Calculated properties

* Yb2Tl (Pnma): r²SCAN L* 79, CIELAB red-green coordinate a* 0.00, b* value -1, C* 1
* Sr7Pd2Ag2 (Imm2): r²SCAN L* 80, CIELAB red-green coordinate a* 5, b* value 12, C* 13
* hexagonal CaAg3Al (P63/mmc): r²SCAN L* 87, CIELAB red-green coordinate a* 0.00, b* value 6, C* 6
* monoclinic PtCuAu3 (C2/c): r²SCAN L* 81, CIELAB red-green coordinate a* 0.00, b* value 6, C* 6
* monoclinic La8PtGa2 (C2/m): r²SCAN L* 84, CIELAB red-green coordinate a* -1, b* value 1, C* 1
* orthorhombic Ra2Ge (Pnma): r²SCAN L* 76, CIELAB red-green coordinate a* 2, b* value 1, C* 2
* orthorhombic CaMgAl (Pmmn): r²SCAN L* 86, CIELAB red-green coordinate a* 1, b* value 13, C* 13
* orthorhombic Pt2Cu5Ge (Pbam): r²SCAN L* 81, CIELAB red-green coordinate a* 2, b* value 4, C* 5
* orthorhombic LaY2As3 (Immm): r2SCAN+rVV10 L* 65, CIELAB red-green coordinate a* 2, b* value -1, C* 2
* tetragonal Cu2PdSnSe4 (I-42m): r²SCAN L* 56, CIELAB red-green coordinate a* 10, b* value 3, C* 11
* tetragonal Mn2Pd8S (P4/mmm): r²SCAN L* 80, CIELAB red-green coordinate a* -1, b* value -1, C* 1
* Ca5AgGa4 (P4/mmm): r²SCAN L* 84, CIELAB red-green coordinate a* 2, b* value 12, C* 12